Calculated properties

GGA-PBEsol gives YSc₄AlN₆ [#156] a computed energy gap of 0.00 eV. LDA (VWN) predicts that HfTaGe [#139] has a computed energy gap of 0.00 eV. r²SCAN+rVV10 predicts that PtRhTe₄ [#10] has a computed energy gap of 0.00 eV. optB88-vdW predicts that Ta₈Pd [#139] has a computed energy gap of 0.00 eV. r²SCAN gives Rb2F13 [P-1] a computed energy gap of 2.24 eV. r²SCAN+D3(BJ) gives the (110) facet of TaCuZn₂ [#99] (5.9 Å film) a computed energy gap of 0.00 eV. GGA-PBEsol gives Ni₃PdPt₄Sn₄ [#8] a computed energy gap of 0.00 eV. r²SCAN predicts that Li₂HgIn₂S₅ [#8] has a computed energy gap of 1.60 eV. BEEF-vdW predicts that Ca5(BO3)3F [Cm] has a computed energy gap of 4.47 eV. HSE gives TlHgCoCl₅ [#15] a computed energy gap of 3.04 eV. evGW@r²SCAN predicts that NaRb₂TlCl₆ [#148] has a computed energy gap of 5.34 eV. HSE predicts that ThP2O7 [Pa-3] has a computed energy gap of 7.34 eV. HSE predicts that CH₂HgN₅ [#14] has a computed energy gap of 4.46 eV. HSE predicts that a random alloy of Sn0.881Zr0.119O2 [P42/mnm] has a computed energy gap of 3.23 eV. HSE gives InGeAsS [P63mc] a computed energy gap of 1.24 eV. MS-PBEl predicts that Pt₄S₅Te₃ [#6] has a computed energy gap of 0.00 eV.